Computed values

## orthorhombic PbSn2O6 (space group Pbcn)
r2SCAN meta-GGA results
magnetic moment per formula unit: 0.00 μB

## monoclinic CuSc2Te2F4 (space group P2_1/c)
r2SCAN+rVV10 results
magnetic moment per formula unit: 0.00 μB

## Ba4Fe3Ti(SO4)8 (space group P-1)
r2SCAN+U results
remark: the magnetic order is undecided
magnetic moment per formula unit: 10.00 μB

## BiSnSbO6 (space group P312)
r2SCAN meta-GGA results
magnetic moment per formula unit: 0.00 μB

## orthorhombic Li2BeO2 (space group Iba2)
HSE06 hybrid DFT results
magnetic moment per formula unit: 0.00 μB

## cubic RhCo (space group Pm-3m)
WC results
magnetic moment per formula unit: 3.02 μB

## trigonal K7Cu5Si5H10 (space group P321)
HSE06 hybrid DFT results
magnetic moment per formula unit: 0.00 μB

## rhombohedral Sn5Te6 (space group R-3m)
optB86b-vdW results
magnetic moment per formula unit: 0.00 μB

## CaAgSb (space group P63mc)
r2SCAN+rVV10 results
magnetic moment per formula unit: 0.00 μB

## tetragonal MnPtNi6 (space group P4/mmm)
r2SCAN meta-GGA results
remark: another spin order may be lower
magnetic moment per formula unit: 8.42 μB

## GaTiSbO6 (space group P212121)
r2SCAN+rVV10 results
magnetic moment per formula unit: 0.00 μB

## Co2GaGe (space group Fm-3m)
DFT-LDA results
magnetic moment per formula unit: 0.86 μB

## hexagonal OsI3 (space group P6_3/mcm)
r2SCAN+D3 results
magnetic moment per formula unit: 0.00 μB

## hexagonal ReOs3 (space group P6_3/mmc)
r2SCAN meta-GGA results
magnetic moment per formula unit: 0.00 μB

## cubic Cu2O (space group Fd-3m)
r2SCAN meta-GGA results
magnetic moment per formula unit: 0.00 μB

## cubic GeBr4 (space group P-43m)
r2SCAN+rVV10 results
magnetic moment per formula unit: 0.00 μB

## cubic Be4TeO7 (space group F-43m)
DFT (PBE) results
magnetic moment per formula unit: 0.00 μB

## tetragonal La4Bi2O (space group I4/mmm)
r2SCAN+rVV10 results
magnetic moment per formula unit: 0.00 μB

## monoclinic Ti3ZrCrN5 (space group Cm)
optB86b-vdW results
remark: another spin order may be lower
magnetic moment per formula unit: 1.50 μB

## Ta3NbC4 (space group Cmmm)
r2SCAN meta-GGA results
magnetic moment per formula unit: 0.00 μB

## monoclinic RuP4 (space group C2/c)
r2SCAN meta-GGA results
magnetic moment per formula unit: 0.00 μB

## orthorhombic RhPt3Sn (space group Cmcm)
r2SCAN meta-GGA results
magnetic moment per formula unit: 0.71 μB

## half-Heusler ErNiSb (space group F-43m)
r2SCAN+rVV10 results
remark: 4f moments left out
magnetic moment per formula unit: 0.00 μB

## orthorhombic Co2IBr3 (space group P222_1)
r2SCAN+U results
magnetic moment per formula unit: 0.00 μB

## cubic MoCo3 (space group Pm-3m)
DFT (PBEsol) results
magnetic moment per formula unit: 0.46 μB

## trigonal Ba5Ta4O15 (space group P-3m1)
r2SCAN meta-GGA results
magnetic moment per formula unit: 0.00 μB

## monoclinic CoPb2I6 (space group C2/m)
MS0 results
remark: another spin order may be lower
magnetic moment per formula unit: 3.00 μB

## κ-Zr9Mo4O3
r2SCAN meta-GGA results
magnetic moment per formula unit: 0.00 μB

## tetragonal LaBi2O4I (space group P4/mmm)
HSE06 hybrid DFT results
magnetic moment per formula unit: 0.00 μB

## orthorhombic LiY(CN2)2 (space group Pbcn)
r2SCAN+rVV10 results
magnetic moment per formula unit: 0.00 μB

## cubic Zr6Co7Sn16 (space group Fm-3m)
DFT (PBE) results
remark: another spin order may be lower
magnetic moment per formula unit: 3.80 μB

## rhombohedral Al3WO6 (space group R32)
r2SCAN meta-GGA results
magnetic moment per formula unit: 0.00 μB